{"compound": "WPd3", "space_group": "Pmmn", "system": "(100) surface, 4.5 Å film", "method": "PBEsol+DMFT", "Sommerfeld coefficient γ [mJ/(mol K²)]": 8.192}
{"compound": "B19 MoIr", "space_group": "Pmma, no. 51", "method": "r²SCAN", "hull distance [meV/atom]": 0.0, "cohesive energy [eV per atom]": 6.72, "density of states at the Fermi level [per eV per atom]": 0.65, "band-structure Sommerfeld coefficient γ_band [mJ/(mol K²)]": 3.04, "volumetric mass density [g/cc]": 16.24, "energy of formation including the spin-orbit interaction [eV per atom]": -0.341}
{"compound": "tetragonal Ti2IrAg", "space_group": "P4/mmm, no. 123", "method": "PBEsol+DMFT", "Sommerfeld coefficient γ [mJ/(mol K²)]": 13.360}
{"compound": "BaSr2CuF8", "space_group": "P-1", "method": "r²SCAN", "vibrational entropy S_vib at T = 50 K [J/(mol K)]": 35, "vibrational entropy S_vib at T = 100 K [J/(mol K)]": 110, "vibrational entropy S_vib at T = 200 K [J/(mol K)]": 248, "vibrational entropy S_vib at T = 298 K [J/(mol K)]": 350, "vibrational entropy S_vib at T = 600 K [J/(mol K)]": 547, "vibrational entropy S_vib at T = 1000 K [J/(mol K)]": 697}